Simulation summary

CrB-type PrNi by r²SCAN → conventional cell volume 178.1 Å³, number of atoms in the cell 8
TaAlN (P4/nmm) by PET-MAD-S 1.6 (machine-learned potential) → conventional cell volume 78.12 Å³, number of atoms in the cell 6
Ta$_2$CuPdAl$_2$ intermetallic (#12) by AM05 → unit-cell volume 176.4 Å³, number of atoms in the cell 12
NpAsTe (P4/nmm) by r²SCAN → unit cell volume (Z = 2) 154.9 Å³
neodymium manganese platinum boride NdMnPt$_3$B (#191) by r²SCAN → unit cell volume (12 atoms) 196.4 Å³
Al$_3$NP$_2$ (#119) by r²SCAN → conventional cell volume (Z = 2) 197.4 Å³
zirconium copper phosphide Zr$_2$CuP$_2$ (#194) by PET-MAD-S 1.6 (machine-learned potential) → unit cell volume 165.7 Å³, number of atoms in the cell 10
thallium vanadium oxide TlVO$_3$ (#57) by GGA-PBEsol → volume of the unit cell 326.2 Å³, number of atoms in the cell 20
yttrium gold silicide YAu$_3$Si$_2$ (#191) by LDA → conventional cell volume 108.6 Å³, number of atoms in the cell 6
cesium potassium tungsten fluoride CsKWF$_6$ (#216) by CHGNet 0.3.0 (machine-learned potential) → volume of the unit cell (Z = 4) 750.4 Å³, volume per atom 20.85 Å³
Ru$_2$SiGe (#4) by GGA-PBEsol → unit cell volume 108.0 Å³, number of formula units Z 2
Ag3CuI4 (R-3m) by PET-OMAD-S (machine-learned potential) → conventional cell volume (hexagonal axes, 24 atoms) 613.6 Å³, volume per atom 25.57 Å³
ordered Sc$_{0.25}$In$_{0.5}$Al$_{0.25}$N (#156) by LDA → unit cell volume (8 atoms) 109.0 Å³
Pt$_8$Sn intermetallic (#139) by PET-OMat-S (machine-learned potential) → volume of the conventional unit cell 288.8 Å³, number of formula units Z 2
Ca2LaYTe4 (P2/m) by r2SCAN+rVV10 → unit cell volume (Z = 1) 251.3 Å³, volume per atom 31.41 Å³
GeSi2O6 (C222) by r²SCAN → cell volume V (18 atoms) 261.4 Å³
barium magnesium bismuth antimonide Ba$_5$MgBi$_2$Sb$_2$ (#8) by HSE → cell volume 877.4 Å³, number of atoms in the cell 20
B1 YS by PET-OMAD-S (machine-learned potential) → unit-cell volume (Z = 4) 162.6 Å³, volume per atom 20.32 Å³
Ba2YPaO6 (Fm-3m) by r²SCAN → conventional cell volume (40 atoms) 681.2 Å³, volume per atom 17.03 Å³
In$_3$AsTe$_2$I$_2$ (#156) by r2SCAN+rVV10 → unit cell volume 291.8 Å³, number of atoms in the cell 8
Ti$_3$Cu$_2$Al intermetallic (#59) by EAM (force field) (remark: doubtful: it relaxed to a cell whose proportions differ from the given one's by over 8%) → cell volume 187.5 Å³, number of formula units Z 2
potassium scandium titanium oxide KScTi$_2$O$_6$ (#38) by LAK → unit cell volume 242.0 Å³, number of formula units Z 2
scheelite LuVO$_4$ by HSE → unit cell volume 272.9 Å³, number of atoms in the cell 24
WReRuAl intermetallic (#216) by r²SCAN → unit cell volume 231.0 Å³, number of atoms in the cell 16, volume per atom 14.44 Å³